Q: What does r2SCAN+D3(BJ)-ATM give for Rh6Al6SiGe2 [R-3] (remark: doubtful: it includes the strain energy of another functional's geometry)?
A: The energy of mixing from Rh2Al2Si and Rh2Al2Ge in the P-3m1 structure is 0.824 meV/atom.